Calculated properties

DFT (r2SCAN) run on Rb4IrO4 in No. 87 finished: volume of the unit cell = 376.4 Å³, number of formula units Z = 2, volume per atom = 20.91 Å³
HISS run on Fe2Co in No. 65 finished: unit cell volume (12 atoms) = 143.9 Å³
AM05 run on WMoN2 in No. 156 finished: cell volume = 46.31 Å³, number of formula units Z = 1
r2SCAN+rVV10 run on SO2F2 in No. 92 finished: unit cell volume = 280.6 Å³, number of atoms in the cell = 20, volume per atom = 14.03 Å³
DFT-PBE run on HoNiGa in Pnma finished: unit-cell volume = 213.1 Å³, number of formula units Z = 4, volume per atom = 17.76 Å³
DFT (r2SCAN) run on ordered Sn0.75Si0.25C in No. 215 finished: unit-cell volume = 115.5 Å³, number of atoms in the cell = 8
SOGGA11 run on V2Ru in No. 164 finished: volume of the conventional unit cell = 41.53 Å³, number of atoms in the cell = 3, volume per atom = 13.84 Å³
DFT (r2SCAN) run on Ba2FeNbO6 in No. 123 (remark: not the ground state) finished: volume of the unit cell = 134.5 Å³, number of atoms in the cell = 10
DFT-PBEsol run on infinite-layer SrCuO2 finished: conventional cell volume (Z = 1) = 52.05 Å³
DFT-PBEsol run on Mg3Si2 in No. 96 finished: unit-cell volume (20 atoms) = 372.3 Å³
DFT (r2SCAN) run on La4Re6O19 in No. 197 finished: volume of the conventional unit cell = 742.4 Å³, number of formula units Z = 2
r2SCAN+rVV10 run on Mg2BiI in No. 164 finished: unit cell volume = 246.5 Å³, number of atoms in the cell = 8
MACE-MPA-0 (machine-learned potential) run on Hf4MoWPb2 in P4/mmm (remark: doubtful: it relaxed to a cell whose proportions differ from the given one's by over 8%) finished: volume of the conventional unit cell (8 atoms) = 165.9 Å³
rev-vdW-DF2 run on GaAlTeS in No. 156 finished: conventional cell volume = 105.4 Å³, number of atoms in the cell = 4, volume per atom = 26.35 Å³
r2SCAN+D3(BJ) run on ScSeCl in Pmmn finished: unit-cell volume = 147.7 Å³, number of atoms in the cell = 6, volume per atom = 24.62 Å³
DFT (r2SCAN) run on Zn2MnPI3 in No. 25 finished: unit-cell volume (7 atoms) = 215.6 Å³